DFT results

Crystal, Symmetry, Method, Theoretical band gap in GLLB-SC [eV], observed
tetragonal AgAlGeSe₄, No. 82, GLLB-SC, 2.58, AgAlGeSe4 (phase not stated): optical gap 2.02 eV (298 K)